{"formula": "ε1-Cu3Ge", "sg": "Pmmn", "case": "(010) in-plane biaxial strain of +1%", "xc": "r2SCAN", "maximum first-shell Ge–neighbour separation r_max [angstrom]": 2.676, "strain component in the direction normal to (010) [%]": -1.212}